Calculated properties

Formula  Symmetry  Theory  Formation enthalpy [eV per atom]
Sr2NpTe4  Pbam  r2SCAN+rVV10  -1.6
Fe-1212 (Sr2YCu2FeO7)  Ima2  r2SCAN+U  -2.3